Calculated properties

According to r2SCAN+rVV10, cubic CoSi2(110) grown on rhombohedral LaAlO3(11-20) has a smallest cross-interface atomic separation of 1.71 Å and an interface dipole barrier of 1.64 eV.
According to r2SCAN+rVV10, tetragonal Ta5Si3(110) grown on α-AlAsO4(01-12) has a smallest cross-interface atomic separation of 2.04 Å and an interface dipole barrier of -0.414 eV.
At the r2SCAN+rVV10 level, cubic SrTl(110) grown on orthorhombic Rh2O3(001) shows a smallest cross-interface atomic separation of 2.23 Å and an interface dipole barrier of -2.71 eV.
According to r2SCAN+rVV10, orthorhombic LaRh(010) grown on monoclinic ZrO2(111) has a smallest cross-interface atomic separation of 2.34 Å and an interface dipole barrier of -0.84 eV.
According to r2SCAN+rVV10, monoclinic SrGa4O7(110) grown on cubic Si(100) has a smallest cross-interface atomic separation of 1.70 Å and an interface dipole barrier of -1.45 eV.
At the r2SCAN+rVV10 level, hexagonal NiSb(0001) grown on hexagonal Si3N4(0001) shows a smallest cross-interface atomic separation of 1.88 Å and an interface dipole barrier of -1.32 eV.
At the r2SCAN+rVV10 level, trigonal CaMg2As2(0001) grown on cubic C(111) shows a smallest cross-interface atomic separation of 2.06 Å.
According to r2SCAN+rVV10, fcc Cu(111) grown on rhombohedral KBrO3(11-20), fit 2 has a smallest cross-interface atomic separation of 1.86 Å and an interface dipole barrier of 0.454 eV.